{"formula": "As3GeSi2", "sg": "C2/m", "xc": "r2SCAN and r2SCAN+rVV10", "static dielectric constant": 11.2}
{"formula": "Ba2FN", "sg": "R-3m", "case": "(0001) in-plane biaxial strain of +0.8%", "xc": "DFT (r2SCAN)", "remark": "doubtful", "static dielectric constant": 165.1}
{"formula": "Na3S3SeV", "sg": "R3m", "xc": "DFT-PBEsol", "static dielectric constant": 3.3}
{"formula": "As2CaMn2", "sg": "P-3m1", "xc": "r2SCAN and HSE06", "static dielectric constant": 13.5}
{"formula": "cubic scandium fluoride", "xc": "DFT-PBEsol", "static dielectric constant": 8.2}
{"formula": "Ca2CrO6Ru", "sg": "P21/c", "xc": "r2SCAN+U and HSE06", "static dielectric constant": 21.9}
{"formula": "ordered Mg0.5Zn0.5S0.5Se0.5", "sg": "R3m", "case": "(10-10) in-plane biaxial strain of -1.5%", "xc": "DFT-PBEsol", "static dielectric constant": 8.4}
{"formula": "CdI4Li2", "sg": "P-42m", "case": "(001) in-plane biaxial strain of +1.2%", "xc": "DFT-PBEsol", "static dielectric constant": 5.9}
{"formula": "As2PdRb2", "sg": "Cmcm", "xc": "r2SCAN+rVV10", "static dielectric constant": 10.8}
{"formula": "CsGaBr3", "sg": "C2/m", "xc": "DFT-PBEsol", "static dielectric constant": 5.7}
{"formula": "AgP3Se6", "sg": "C2", "xc": "r2SCAN and r2SCAN+rVV10", "static dielectric constant": 41.1}
{"formula": "MgO8P2SnSr", "sg": "P-1", "xc": "DFT (r2SCAN)", "static dielectric constant": 9.0}
{"formula": "HfO8SrV2", "sg": "C2/m", "case": "under uniaxial strain of -0.75% in the [001] direction", "xc": "DFT (r2SCAN)", "static dielectric constant": 13.3}
{"formula": "Ba3Mn2O9Zr", "sg": "P63/mmc", "xc": "r2SCAN+U and HSE06", "static dielectric constant": 22.2}
{"formula": "SrCaAlNbO6", "sg": "F-43m", "xc": "DFT-PBEsol", "static dielectric constant": 127.2}
{"formula": "BiFe2O6Sc", "sg": "R3", "xc": "r2SCAN+U and HSE06", "static dielectric constant": 30.9}